Calculated properties

Crystal, Symmetry, Case, Theory, Result
Al4MgTe7, Imm2, -, HSEsol, cell volume per atom 31.6 Å^3/atom
Zn2Sn2SbP3, C2, electrons, HSE06 with spin–orbit coupling, thermopower at 300 K for a doping level of 1e+18 cm⁻³ -217 μV/K; thermopower at 300 K for a doping level of 1e+19 cm⁻³ -93 μV/K; thermopower at 300 K for a doping level of 1e+20 cm⁻³ -62 μV/K